DFT results

Calculations on Mn2CrTiTe6 (R3) with r2SCAN+rVV10 yield a volume per atom of 26 Å3/atom.
Calculations on tetragonal ordered Sr0.5Ca0.5O (I4_1/amd) (-3% [110] uniaxial strain) with HSE06 yield a calculated band gap of 5.0 eV.
Calculations on the point defect S_Ga in defect chalcopyrite Ga2ZnS4 (I-4) (Wyckoff position 2c at (0, 0.5, 0.25)) with HSE06 (remark: further charges may be stable) yield an E(3+/+) - E_VBM of 0.30 eV, an E_CBM - E(3+/+) of 3.24 eV, an E(+/0) - E_VBM of 0.98 eV, an E_CBM - E(+/0) of 2.56 eV, an E(0/-) - E_VBM of 1.77 eV and an E_CBM - E(0/-) of 1.77 eV.
Calculations on tetragonal MgAgYF6 (P4_2nm) with r2SCAN yield a maximum Pockels coefficient r_max of 0.71 pm/V, a largest EO figure of merit n³r of 2.45 pm/V and a maximum electro-optic figure of merit n³r/ε (ε along the field) of 0.39 pm/V.
With PET-OMat-S+D3(BJ) (machine-learned potential), we obtain for Sn2TeSe4S2 (C2) a bulk modulus of 33 GPa.
With PBEsol, we obtain for the point defect La_Ba (13-fold site) in orthorhombic GaBa5Si2 (Fmmm) (site fraction 1/20) a density of states within about 0.4 eV of the Fermi energy of 0.886 states/eV per atom.
With HSE06, we obtain for monoclinic Ir4Ta2ScYSb4 (P2_1) (superlattice with a 2 + 2 repeat) a calculated band gap of 1.5 eV.
With r2SCAN, we obtain for triclinic Cs2PdN2O4Cl2 (P-1) an electron effective mass me* (20° off the b-axis) of 1.4 m_0, an effective electron mass at 25° to the a* axis of 5.1 m_0 and an effective mass mn* for electrons 25° away from [1−11] of 11 m_0.
With r2SCAN, we obtain for Ba5In2Ge (I4/mcm) a volume per atom of 43 Å3/atom.
Calculations on monoclinic SnGe2S6 (C2/c) with r2SCAN+rVV10 yield a bulk modulus of 26 GPa.
Calculations on tetragonal SnNi6Hf (P4/mmm) with PET-OMat-S (machine-learned potential) yield a minimum optical phonon frequency ω_min at the Γ point (imaginary modes negative) of 113.2 cm-1.
With r2SCAN+rVV10, we obtain for orthorhombic AgGe2TeSe2 (Cmc2_1) a DOS at EF with SOC of 0.33 per eV per atom.
Calculations on monoclinic ScAgTe2 (P2/m) with r2SCAN+rVV10 shifted to the HSE06 gap yield a calculated absorption onset relative to the band gap of 0.63 eV, an optical absorption edge at 10 μm⁻¹ (direct transitions only) of 1.81 eV, an absorption coefficient at 589 nm from direct transitions of 22 per μm and an ideal solar cell efficiency η (thickness L = 0.5 μm, direct absorption) of 16.4 %.
Calculations on rhombohedral SrKSCl (R3m) with PET-OMat-S (machine-learned potential) (remark: without LO-TO splitting) yield a maximum zone-center phonon frequency (no LO-TO splitting) of 215 cm-1.
Calculations on the tetragonal TiSb2(110)/orthorhombic SnWO4(010) interface with r2SCAN+rVV10 (remark: this method failed a lab check: work of separation) yield an interface separation energy of 0.66 J/m².
Calculations on rhombohedral Ir4Zr3Mg (R-3m) with r2SCAN yield an absorptive part ε2 of the interband dielectric function averaged from 800 to 2500 nm of 25.
Calculations on GeSi5N8 (F-43m) (-1.6% uniaxial strain along [111]) with r2SCAN (remark: without LO-TO splitting) yield a maximum zone-center phonon frequency (no LO-TO splitting) of 1007 cm-1.
With r2SCAN+rVV10, we obtain for monoclinic HgLiCsCl4 (P2_1/m) a per-atom electron population of the occupied Cs(5p) states of 6.0, a DOS-weighted average of E − E_VBM over occupied Cs 5p states of -6.16 eV, a per-atom electron population of the occupied Hg(5d) states of 10, a DOS-weighted average of E − E_VBM over occupied Hg 5d states of -5.25 eV, a per-atom electron population of the occupied Cl(3p) states of 5.7 and a DOS-weighted average of E − E_VBM over occupied Cl 3p states of -1.30 eV.
Calculations on tetragonal ordered RuRh2In2.5Ga0.5 (I4mm) (+2% [110] uniaxial strain) with HSE06 yield a calculated band gap of 0.0 eV.
Calculations on tetragonal Rh5MoMg2B2 (P4/mbm) with r2SCAN yield an imaginary part of the dielectric constant due to interband transitions at 3 eV of 19 and an imaginary part of the dielectric constant due to interband transitions at 5 eV of 8.4.
With r2SCANh, we obtain for Ga2Al2Sb3As (P-4m2) (remark: without LO-TO splitting) a maximum zone-center phonon frequency (no LO-TO splitting) of 354 cm-1.
Calculations on Zr3Nb2Ge3 (P63/mcm) with r2SCAN (remark: metallic, and in good metals electrons carry most of the heat) yield an electronic thermal conductivity from the Wiedemann–Franz law at 300 K of 12 W/mK, a bulk-to-shear modulus ratio of 2.03, a vl of 5.70 km/s, a vt of 3.11 km/s, an average sound velocity of 3.47 km/s, a T_Debye of 389 K and a κ_min of 0.94 W/mK.
Calculations on monoclinic Ta5Y11O28 (Pm) with r2SCAN shifted to the HSE06 gap yield a calculated absorption onset relative to the band gap of 0.24 eV, an optical absorption edge at 10 μm⁻¹ (direct transitions only) of 2.81 eV, an absorption coefficient at 589 nm from direct transitions of 0.65 per μm and an ideal solar cell efficiency η (thickness L = 0.5 μm, direct absorption) of 17.6 %.
Calculations on tetragonal IrMg2H5 (I4mm) with r2SCAN yield a ⟨V_Bader⟩(Mg) of 5.9 Å3, a ⟨V_Bader⟩(Ir) of 26.4 Å3 and a ⟨V_Bader⟩(H) of 6.9 Å3.